DFT results

Compound  Symmetry  Theory  Result
InFe2I8  Cm, no. 8  r2SCAN+U+rVV10  field gradient Vzz (In) 4.02 ×10²¹ V/m²; field gradient's asymmetry (In) 0.29; quadrupole coupling size (In) 75.1 MHz; highest NQR line (In) 12.4 MHz
La3PSe2  P-3m1, no. 164  r2SCAN+rVV10  field gradient Vzz (P) 0.49 ×10²¹ V/m²; field gradient's asymmetry (P) 0.00; field gradient Vzz (Se) -0.24 ×10²¹ V/m²; field gradient's asymmetry (Se) 0.00
LiHI3  P-1, no. 2  r2SCAN+rVV10  field gradient Vzz (Li) 0.048 ×10²¹ V/m²; field gradient's asymmetry (Li) 0.16; quadrupole coupling size (Li) 0.046 MHz; highest NQR line (Li) 0.023 MHz; field gradient Vzz (H) 1.11 ×10²¹ V/m²; field gradient's asymmetry (H) 0.05
CuBaRbCl4  P2_1/m, no. 11  r2SCAN+rVV10  field gradient Vzz (Rb) -1.23 ×10²¹ V/m²; field gradient's asymmetry (Rb) 0.86; quadrupole coupling size (Rb) 3.98 MHz; highest NQR line (Rb) 2.23 MHz; field gradient Vzz (Ba) -6.94 ×10²¹ V/m²; field gradient's asymmetry (Ba) 0.99